Simulation summary

We ran DFT (PBEsol) on Al2ReV2Si4 [C222] and found that its frequency of the lowest Γ-point optical mode is 110 cm⁻¹, its maximum zone-center phonon frequency without the nonanalytic correction is 460 cm⁻¹ and its root-mean-square vibrational frequency is 299 cm⁻¹.
When AgNa2 [I4/mcm] is calculated with DFT (r2SCAN), the frequency of the lowest Γ-point optical mode is 71 cm⁻¹ and the maximum zone-center phonon frequency without the nonanalytic correction is 158 cm⁻¹.
We ran r2SCAN+rVV10 on ZrSnTe4 [Cmc21] and found that its frequency of the lowest Γ-point optical mode is 31 cm⁻¹ and its frequency of the highest optical mode at the Γ point (LO–TO splitting included) is 225 cm⁻¹.
We ran r2SCAN+rVV10 on PdCs2Cl4 [P4/mmm] and found that its frequency of the lowest Γ-point optical mode is 59 cm⁻¹ and its frequency of the highest optical mode at the Γ point (LO–TO splitting included) is 326 cm⁻¹.
When Tl2HgGeSe4 [I-42m] is calculated with r2SCAN+rVV10, the frequency of the lowest Γ-point optical mode is 27 cm⁻¹ and the frequency of the highest optical mode at the Γ point (LO–TO splitting included) is 281 cm⁻¹.
When Cr3Tl2RbO12 [C2/m] is calculated with r2SCAN+rVV10, the frequency of the lowest Γ-point optical mode is 12 cm⁻¹ and the frequency of the highest optical mode at the Γ point (LO–TO splitting included) is 1032 cm⁻¹.
We ran r2SCAN+rVV10 on TlAsSe2 [R-3m] and found that its frequency of the lowest Γ-point optical mode is -32 cm⁻¹ and its frequency of the highest optical mode at the Γ point (LO–TO splitting included) is 209 cm⁻¹.
When TlCsI4 [I-4] is calculated with DFT (r2SCAN), the frequency of the lowest Γ-point optical mode is 13 cm⁻¹ and the maximum zone-center phonon frequency without the nonanalytic correction is 146 cm⁻¹.
When Be3Co [P63/mmc] is calculated with DFT (r2SCAN), the frequency of the lowest Γ-point optical mode is -63 cm⁻¹ and the maximum zone-center phonon frequency without the nonanalytic correction is 646 cm⁻¹.
When AlTlSe2 [I4/mcm] is calculated with r2SCAN+rVV10, the frequency of the lowest Γ-point optical mode is 11 cm⁻¹ and the frequency of the highest optical mode at the Γ point (LO–TO splitting included) is 407 cm⁻¹.
We ran DFT (PBEsol) on InCdPt2La [I-4m2] and found that its frequency of the lowest Γ-point optical mode is 57 cm⁻¹, its maximum zone-center phonon frequency without the nonanalytic correction is 165 cm⁻¹ and its frequency ω for in-phase motion of lanthanum and its periodic copies is 74 cm⁻¹.
We ran r2SCAN+rVV10 on Sn3ScCl9 [R-3] and found that its frequency of the lowest Γ-point optical mode is 30 cm⁻¹, its frequency of the highest optical mode at the Γ point (LO–TO splitting included) is 341 cm⁻¹ and its lowest principal static relative permittivity is 8.06.
We ran r2SCAN+rVV10 on TaTlBr6Cl2 [P-1] and found that its frequency of the lowest Γ-point optical mode is -5 cm⁻¹ and its frequency of the highest optical mode at the Γ point (LO–TO splitting included) is 361 cm⁻¹.
When beta-ZrNBr is calculated with r2SCAN+D4, the frequency of the lowest Γ-point optical mode is 85 cm⁻¹, the frequency of the highest optical mode at the Γ point (LO–TO splitting included) is 666 cm⁻¹ and the lowest principal static relative permittivity is 5.65.
When Hg2Zn3C4N4Cl2 [Cm] is calculated with r2SCAN+rVV10, the frequency of the lowest Γ-point optical mode is -17 cm⁻¹ and the frequency of the highest optical mode at the Γ point (LO–TO splitting included) is 2281 cm⁻¹.
When ThAg2Tl2Te4 [C2/m] is calculated with r2SCAN+rVV10, the frequency of the lowest Γ-point optical mode is 28 cm⁻¹ and the highest phonon frequency is 154 cm⁻¹.
We ran r2SCAN+rVV10 on Ba3K3AsP2 [Imm2] and found that its frequency of the lowest Γ-point optical mode is 62 cm⁻¹, its frequency of the highest optical mode at the Γ point (LO–TO splitting included) is 228 cm⁻¹ and its average frequency of the IR-active modes is 152 cm⁻¹.
We ran r2SCAN+rVV10 on Ba2CdAs2 [Cmc21] and found that its frequency of the lowest Γ-point optical mode is 58 cm⁻¹ and its frequency of the highest optical mode at the Γ point (LO–TO splitting included) is 191 cm⁻¹.
When rhombohedral BiI3 is calculated with r2SCAN+rVV10, the frequency of the lowest Γ-point optical mode is 36 cm⁻¹, the frequency of the highest optical mode at the Γ point (LO–TO splitting included) is 151 cm⁻¹ and the average frequency of the IR-active modes is 81 cm⁻¹.
When Au3Ba2K [P-3m1] is calculated with DFT (r2SCAN), the frequency of the lowest Γ-point optical mode is 40 cm⁻¹ and the maximum zone-center phonon frequency without the nonanalytic correction is 124 cm⁻¹.
When VHgO3 [C2/m] is calculated with r2SCAN+rVV10, the frequency of the lowest Γ-point optical mode is 44 cm⁻¹, the frequency of the highest optical mode at the Γ point (LO–TO splitting included) is 976 cm⁻¹ and the lowest principal static relative permittivity is 11.31.
When Li2IBr [Pna21] is calculated with r2SCAN+rVV10, the frequency of the lowest Γ-point optical mode is 34 cm⁻¹ and the frequency of the highest optical mode at the Γ point (LO–TO splitting included) is 365 cm⁻¹.
We ran r2SCAN+rVV10 on BaLiBr3 [Ama2] and found that its frequency of the lowest Γ-point optical mode is 50 cm⁻¹, its frequency of the highest optical mode at the Γ point (LO–TO splitting included) is 317 cm⁻¹ and its average frequency of the IR-active modes is 104 cm⁻¹.
When YOBr [P4/nmm] is calculated with r2SCAN+D4, the frequency of the lowest Γ-point optical mode is 73 cm⁻¹, the frequency of the highest optical mode at the Γ point (LO–TO splitting included) is 600 cm⁻¹ and the lowest principal static relative permittivity is 5.69.